Computed values

r²SCAN+U run on CoNb2(P2O7)3 (P2_1/c) finished: magnitude of CQ(Nb) = 17.6 MHz, highest Nb NQR frequency = 2.77 MHz
r²SCAN+rVV10 run on C9H17B10NO (P-1) finished: magnitude of CQ(N) = 3.62 MHz, highest N NQR frequency = 2.87 MHz
DFT (r2SCAN) run on Ba3ScSb2O9 (P-3m1) finished: magnitude of CQ(Sb) = 53.3 MHz, highest Sb NQR frequency = 16.0 MHz
DFT (r2SCAN) run on beta-Ta2H (C222) finished: magnitude of CQ(H) = 0.033 MHz, highest H NQR frequency = 0.027 MHz
DFT (r2SCAN) run on SrRu(BO3)2 (R-3) finished: magnitude of CQ(Ru) = 209 MHz, highest Ru NQR frequency = 61.8 MHz, Vzz at the B nucleus = 2.72 ×10²¹ V/m², EFG asymmetry parameter η at the B site = 0.15, magnitude of CQ(B) = 2.67 MHz, highest B NQR frequency = 1.34 MHz
DFT (r2SCAN) run on SrPdPtIn2 (P4/nmm) finished: magnitude of CQ(Pd) = 109 MHz, highest Pd NQR frequency = 32.8 MHz
r²SCAN+U+rVV10 run on CsCaTiBr6 (C2) finished: magnitude of CQ(Ca) = 0.701 MHz, highest Ca NQR frequency = 0.150 MHz, Vzz at the Ti nucleus = 8.52 ×10²¹ V/m², EFG asymmetry parameter η at the Ti site = 0.06, magnitude of CQ(Ti) = 50.9 MHz, highest Ti NQR frequency = 10.9 MHz
DFT (r2SCAN) run on PdGaAl (I4mm) finished: magnitude of CQ(Ga) = 22.3 MHz, highest Ga NQR frequency = 11.1 MHz, Vzz at the Al nucleus = -1.59 ×10²¹ V/m², EFG asymmetry parameter η at the Al site = 0.00, magnitude of CQ(Al) = 5.63 MHz, highest Al NQR frequency = 1.69 MHz
DFT (r2SCAN) run on La2PdO4 (P4/ncc) finished: magnitude of CQ(O) = 5.94 MHz, highest O NQR frequency = 1.78 MHz
DFT (r2SCAN) run on La2Ir4ZnGe3 (P-4m2) finished: magnitude of CQ(Zn) = 3.43 MHz, highest Zn NQR frequency = 1.03 MHz
DFT (r2SCAN) run on ZnInGaSe2S2 (P1) finished: magnitude of CQ(In) = 25.1 MHz, highest In NQR frequency = 4.17 MHz, Vzz at the Ga nucleus = 0.99 ×10²¹ V/m², EFG asymmetry parameter η at the Ga site = 0.70, magnitude of CQ(Ga) = 4.08 MHz, highest Ga NQR frequency = 2.20 MHz
DFT (r2SCAN) run on RbNi2S3 (R-3m) finished: magnitude of CQ(S) = 6.57 MHz, highest S NQR frequency = 3.48 MHz
r²SCAN+U run on KCrUO6 (P2_1/c) finished: magnitude of CQ(Cr) = 37.9 MHz, highest Cr NQR frequency = 19.0 MHz
DFT (r2SCAN) run on LiPmS2 (R-3m) finished: magnitude of CQ(S) = 0.595 MHz, highest S NQR frequency = 0.298 MHz
DFT (r2SCAN) run on CsZnP3O9 (R3) finished: magnitude of CQ(Zn) = 3.69 MHz, highest Zn NQR frequency = 1.11 MHz, Vzz at the P nucleus = -8.44 ×10²¹ V/m², EFG asymmetry parameter η at the P site = 0.36
DFT (r2SCAN) run on Hf6CrSb2 (P-62m) finished: magnitude of CQ(Sb) = 7.12 MHz, highest Sb NQR frequency = 2.14 MHz
DFT (r2SCAN) run on CaIrGaAl3 (Pmma) finished: magnitude of CQ(Ga) = 7.14 MHz, highest Ga NQR frequency = 3.74 MHz
DFT (r2SCAN) run on TlAgMgF6 (P4_2nm) finished: magnitude of CQ(Mg) = 1.78 MHz, highest Mg NQR frequency = 0.521 MHz
DFT (r2SCAN) run on Ru2NbSi (P4/mmm) finished: magnitude of CQ(Nb) = 51.2 MHz, highest Nb NQR frequency = 8.54 MHz, Vzz at the Si nucleus = -1.65 ×10²¹ V/m², EFG asymmetry parameter η at the Si site = 0.00
DFT (r2SCAN) run on MnNiAs2 (Pmn2_1) finished: magnitude of CQ(Ni) = 6.10 MHz, highest Ni NQR frequency = 3.07 MHz
DFT (r2SCAN) run on Rb2BiSbO4 (C2) finished: magnitude of CQ(Sb) = 538 MHz, highest Sb NQR frequency = 152 MHz
DFT (r2SCAN) run on Sc2Co2Sn2C (C2/m) finished: magnitude of CQ(Co) = 18.9 MHz, highest Co NQR frequency = 3.62 MHz, Vzz at the Sn nucleus = -14.2 ×10²¹ V/m², EFG asymmetry parameter η at the Sn site = 0.12, Vzz at the C nucleus = -2.13 ×10²¹ V/m², EFG asymmetry parameter η at the C site = 0.74
r²SCAN+rVV10 run on C10H6Cl2N2O2 (P2_1/c) finished: magnitude of CQ(N) = 3.84 MHz, highest N NQR frequency = 2.92 MHz, Vzz at the Cl nucleus = 36.8 ×10²¹ V/m², EFG asymmetry parameter η at the Cl site = 0.05, magnitude of CQ(Cl) = 72.6 MHz, highest Cl NQR frequency = 36.3 MHz
r²SCAN+rVV10 run on Cs4MgCl6 (R-3c) finished: magnitude of CQ(Cl) = 9.15 MHz, highest Cl NQR frequency = 4.60 MHz